Calculated properties

cubic Ta4B3 in I-43d | DFT (r2SCAN) | unit-cell volume 353.9 Å³ | number of formula units Z 4
orthorhombic Sr2GeSbTe5 in Cmc21 | r²SCAN+rVV10 | unit-cell volume (Z = 4) 1196 Å³
tetragonal LaTiAsH in P4/nmm | DFT (r2SCAN) | unit-cell volume 144.6 Å³ | number of atoms in the cell 8
orthorhombic Ni2Cu in Immm | DFT-PBEsol | unit-cell volume (Z = 2) 63.94 Å³
cubic Rb8PtTe3 in Pm-3m | HSE06+D3 | unit-cell volume (Z = 1) 545.4 Å³
BaRa2Ga3Si3H3 in R3 | DFT (r2SCAN) | unit-cell volume (hexagonal axes) 779.9 Å³ | number of atoms in the cell 36
ZrCO4 in C2 | r²SCAN+rVV10 | unit-cell volume 1905 Å³ | number of formula units Z 26
rhombohedral Gd2OsIr3 in R-3m | DFT (r2SCAN) | unit-cell volume (hexagonal axes) 326.0 Å³ | number of formula units Z 3 | volume per atom 18.11 Å³